First-principles data

La4NTeSe2 (Cmcm) | r2SCAN+rVV10 | avg. Bader vol. (La): 24.7 Å3 | avg. Bader vol. (N): 16.5 Å3 | avg. Bader vol. (Te): 45.8 Å3 | avg. Bader vol. (Se): 33.3 Å3
nitratine (NaNO3) (R-3c) | DFT-r2SCAN | Pugh ratio (K/G): 2.06 | compressional wave velocity: 4.80 km/s | shear-wave speed cs: 2.60 km/s | mean sound velocity vm: 2.91 km/s | ΘD: 376 K | theoretical minimum κL: 1.1 W/(m·K) [measured: longitudinal speed of sound = 5.31 km/s (298 K)]
MgZnTe2 (P-4m2) | r2SCAN+rVV10 | mean Bader effective charge QB of Mg: 1.60 e | mean Bader effective charge QB of Zn: 0.63 e | mean Bader effective charge QB of Te: -1.11 e
Ba2Pd4Zn3Ga (P-4m2) | DFT-r2SCAN | nearest-neighbour bond length d(Pd–Ga): 2.57 Å | nearest-neighbour bond length d(Pd–Zn): 2.57 Å | nearest-neighbour bond length d(Ba–Pd): 3.38 Å
lithium aluminum iodide (LiAlI4) (I-4) | PET-OMat-S (machine-learned potential) (remark: without LO-TO splitting) | maximum zone-center phonon frequency (no LO-TO splitting): 326 cm⁻¹
YFeF6 (R-3) | r2SCAN+U | electron DOS effective mass: 49 mₑ | Nc at 300 K: 8.6e+21 cm⁻³ | splitting between the lowest CB and the next like-spin CB: 0.00 eV | effective mass of holes: 24 mₑ | hole DOS effective mass: 21 mₑ | Nv at 300 K: 2.3e+21 cm⁻³
In2AlN3 (Cmc21) | QSGW | theoretical band gap: 2.93 eV
MgMnRh4Ga2 (001) surface (P4/mmm), outermost layer MgGa, subsurface 2 Rh | DFT-r2SCAN | E_vac − EF: 2.43 eV
VCo5 (Cmmm) | DFT-r2SCAN | mean Bader effective charge QB of V: 1.05 e | mean Bader effective charge QB of Co: -0.21 e
CaSnVF6 (P-31c) | r2SCAN+U | mean Bader effective charge QB of Ca: 1.68 e | mean Bader effective charge QB of Sn: 1.69 e | mean Bader effective charge QB of V: 1.61 e | mean Bader effective charge QB of F: -0.83 e
GdAsTe (Pnma) | r2SCAN+rVV10 | mh* (∥ a): 0.26 mₑ | hole mass along the b-axis: 0.36 mₑ | hole effective mass along c: 1.1 mₑ
ScTiO (P4/nmm) | DFT-r2SCAN | B0: 148 GPa
NaGe3P3 (Pmc21), conduction electrons | HSE06+SOC | maximum PF/τ at 300 K with a Seebeck coefficient of at least 100 μV/K in magnitude: 2.4 ×10¹⁰ W/(m K² s)
Ba2Sc2O5 (P2/c) | a learned potential, on a structure that the potential relaxed and DFT didn't | volume after relaxation with a machine-learning interatomic potential instead of DFT: 15.89 Å^3/atom | formation energy from a machine-learning potential on its own relaxed structure without DFT relaxation: -3.484 eV atom⁻¹ | ML-potential decomposition energy (negative if stable, structure relaxed by the potential and not by DFT): 64 meV/atom
Ca3Ga2O6 (P21/c), (101) surface | DFT-r2SCAN (remark: perhaps lowered by a distortion) | specific surface energy: 1.00 J m-2
Rb2CuVI6 (C2) | r2SCAN+U+rVV10 | net spin moment: 0.20 μB/atom
Zr3TaPt4Pd8 (I4/mmm) | PET-OMat-S (machine-learned potential) | ΔEf: -0.79 eV atom⁻¹
BaRhIn2 (010) surface (Cmcm), outermost layer Ba, subsurface 2 In | DFT-r2SCAN | scalar surface stress ½ Tr f (positive if tensile): 0.8 N/m
Co2Pd9Cu (P4/mmm) | DFT-r2SCAN | N(EF): 0.94 per eV per atom
C12H19NO7 (P21) | r2SCAN+rVV10 | ΔEf: -0.42 eV atom⁻¹
nickel(II) hexacyanoplatinate(IV) (NiPt(CN)6) (Fm-3m), T = 300 K | DFT-r2SCAN | 3rd-order/2nd-order force ratio in percent for thermal displacements with classical statistics: 13
Rb2FeNpO6 (Fm-3m) | r2SCAN+U shifted to the HSE06 gap | α_dir(589 nm): 0.00 per μm | η_max of an ideal 0.5 μm thick solar cell (direct transitions only): 4.6 %
YInS3 (P21/m), p-type conduction | r2SCAN+SOC | max. power factor/τ (T = 300 K): 8.2 ×10¹⁰ W/(m K² s) | max. power factor/τ (T = 600 K): 15 ×10¹⁰ W/(m K² s) | max. power factor/τ (T = 900 K): 22 ×10¹⁰ W/(m K² s)
Rb2B2P2O9 (P-1) | DFT-r2SCAN | electron effective mass at 19° from the normal to the ac plane: 0.47 mₑ | electron effective mass me* at 18° from c: 0.54 mₑ | electron effective mass at 12° from the a axis: 0.56 mₑ